{"formula": "Mg2NiO4", "sg": "Cmmm", "xc": "DFT (PBEsol)", "volume of the conventional unit cell (Z = 2) [Å³]": 140.3}
{"formula": "FeNi", "sg": "Pmmn, #59", "xc": "DFT (PBEsol)", "unit-cell volume (4 atoms) [Å³]": 43.17, "volume per atom [Å³]": 10.79}